Calculations on L12 Fe₃Ge with PBEsol yield a frequency of the lowest Γ-point optical mode (negative values denote imaginary frequencies) of 172.1 1/cm.

With PBEsol, we obtain for HfTi₄Mn [C2/m] ((001)-plane biaxial strain: -1.2%) a frequency of the lowest Γ-point optical mode (negative values denote imaginary frequencies) of 110.1 1/cm.